crystal; symmetry; system; method; remark; result; measured
Mg3PtSn; C2/m; -; r2SCAN; -; "spectral width of the hyperbolic regime 0.00 eV; average imaginary part of the interband relative permittivity (800–2500 nm) 33"; -
BaIrO2; Cmcm; +1% (010) biaxial strain; HSE06; -; calculated bandgap 0.00 eV; -
(100) stannite Cu2HgGeS4 surface; -; slab thickness = 10.9 Å; PET-OMat-S (machine-learned potential); -; surface energy 0.50 J/m2; -
Ir(100) (Fm-3m) grown on ZnS(100) (F-43m), coincidence cell 2; -; -; r2SCAN+rVV10; -; "minimum atom–atom distance between film and substrate 2.33 Å; interface dipole barrier -0.890 eV"; -
lead sulfide; R3m; -; r2SCAN; -; orientationally averaged effective hole mass (harmonic average) 0.609 mₑ; PbS (Fm-3m): hole mass 0.1 m_e
Ba3CaSi2; Ibam; Ho on Ca's site, in the growth that favours it most; r2SCAN with HSE06 band edges; further charges may be stable; "ΔEf(q = +1) with the Fermi energy at the VBM -0.27 eV; ΔEf(q = 0) with the Fermi energy at the VBM 0.07 eV"; -
LN-type zinc metastannate; -; -; evGW0 from r2SCAN; -; Eg^dir (evGW₀) 3.92 eV; band gap 3.4 eV
Cmcm CsCuO(110) on P63/mmc InGaO3(0001); -; -; r2SCAN+rVV10; -; "ideal work of separation (W_sep) 0.970 J/m2; minimum atom–atom distance between film and substrate 1.92 Å; interface dipole barrier -2.39 eV"; -
NbNi5Zn4; P4/mmm; -; r2SCAN; -; "bare conduction-electron plasma energy Ep 5.11 eV; lowest bare plasma energy over all polarisations 4.97 eV; ħω of the lowest plasmon 13.90 eV; −ε′/ε″ (633 nm) 0.49; solar absorptance αs (opaque) 36 %; luminous transmittance of a 10 nm thick film 29 %"; -
CsVTeO6; Ima2; temperature: 300; Boltzmann equation in PET-MAD, on a structure that the potential relaxed and DFT didn't; -; "mean phonon thermal conductivity κph at 300 K from the Peierls-Boltzmann equation with a learned interatomic potential 3.44 W/mK; maximum directional lattice thermal conductivity κ_lat at T = 300 K (BTE with MLIP force constants) 4.08 W/mK; Boltzmann-transport lattice thermal conductivity κl along the poorest-conducting direction at 300 K from a machine-learned force field 2.56 W/mK; max-to-min anisotropy ratio of the phonon thermal conductivity at 300 K from BTE calculations with a machine-learned force field 1.60; mean phonon thermal conductivity κph at 300 K for isotopically pure material (Boltzmann transport, machine-learned force field) 3.45 W/mK; average phonon linewidth-to-frequency ratio at 300 K from the Boltzmann transport equation with a machine-learned interatomic potential 2.06 %"; -
FeN2F2; C2/m; -; r2SCAN+rVV10; -; "elastic stiffness C11 81.0 GPa; elastic stiffness C12 33.4 GPa; elastic stiffness C13 12.4 GPa; elastic stiffness C22 80.3 GPa; elastic stiffness C23 10.3 GPa; elastic stiffness C33 18.1 GPa"; -
copper(I) dicyanamide; Cmcm; -; rev-vdW-DF2; -; median optical transition energy 5.020 eV; -